Q: What does r2SCAN+rVV10 give for TbZn (110) on a LaCd (110) substrate, fit 2?
A: The separation work is 1.89 J/m², the minimum distance across the interface d_min is 3.00 Å and the contact potential across the interface is 0.366 eV.

Q: What does r²SCAN give for monoclinic KThO(AsO4) [C2/c, no. 15]?
A: The electron effective mass mn* (density of states) is 0.54 m_e, the Nc at 300 K is 9.9e+18 cm⁻³, the splitting between the lowest and second-lowest conduction bands is 1.66 eV, the hole eff. mass is 1.2 m_e, the density-of-states mass md* for holes is 8.8 m_e and the NV (300 K) is 6.5e+20 cm⁻³.

Q: What does LC-ωPBE give for CdI2-type iron(II) iodide (structure optimized with r2SCAN+rVV10+U)?
A: The theoretical energy gap is 7.32 eV.

Task: estimate the r²SCAN result for monoclinic Ce4CNH2 [P2/m, no. 10].
Answer: Ce-5d N(EF) per eV per Ce atom 0.45, Ce-4f N(EF) per eV per Ce atom 1.41, C-2p N(EF) per eV per C atom 0.097, N-2p N(EF) per eV per N atom 0.052 and H-1s N(EF) per eV per H atom 0.002

Q: What does r²SCAN give for tetragonal Ca2GeSiN4 [I-4, no. 82]?
A: The electron Fröhlich parameter αe is 1.20, the Eb (electron polaron) is 81 meV, the effective mass of the electron polaron is 0.46 m_e and the ⟨ħω_LO⟩ is 66 meV.

Q: What does r²SCAN give for CoSn4 [I41/acd]?
A: The DOS at the Fermi level is 0.37 per eV per atom.

Q: What does r²SCAN give for orthorhombic Pd14CuBi [Amm2, no. 38]?
A: The worst-axis ρ0λ is 19.7 ×10⁻¹⁶ Ω m² and the transport spin polarization is 1 %.

Q: What does HSE06 + spin-orbit coupling give for p-type transport in monoclinic Cu2ZrTe3 [C2/m, no. 12]?
A: The highest power factor normalised by the relaxation time at 600 K with a Seebeck coefficient of magnitude no less than 100 microvolts per K is 7.9 ×10¹⁰ W/(m K² s) and the highest power factor normalised by the relaxation time at 900 K with a Seebeck coefficient of magnitude no less than 100 microvolts per K is 15 ×10¹⁰ W/(m K² s).

Task: estimate the r²SCAN result for tetragonal Mn13Ir7 [P4/m, no. 83].
Answer: self-consistent r2SCAN anisotropy field 27.5 T, hardness parameter κ from self-consistent r2SCAN calculations 5.32, theoretical limit of the maximum energy product (self-consistent r2SCAN) 47 kJ/m³ and magnetic polarization (J = μ_0M) from r2SCAN 0.49 T

When Na2H2P2O6(H2O)6 (phase not stated) is measured, the density is 1.849 g/cm³ (monoclinic).
Q: What does r2SCAN+rVV10 give for monoclinic Na2H2P2O6·6H2O [C2/c, no. 15]?
A: The energy above hull (E_hull) is 22 meV per atom, the cohesive energy (E_coh) is 3.99 eV atom⁻¹ and the mass density is 1.95 g/cm³.

Q: What does r²SCAN give for tetragonal SrAuZnGe2 [I-4m2, no. 119]?
A: The lightness (L*) is 74, the CIELAB a* (+ red, − green) is 1, the colour coordinate b* is -7 and the chroma C* is 7.

Task: estimate the PBE0 result for a complex of substitutional P on the Si site and substitutional Al on the Si site in zircon (ZrSiO4).
Answer: charge-state transition level (+/0) referenced to the VBM 0.78 eV and charge-state transition level (0/2-) referenced to the VBM 6.22 eV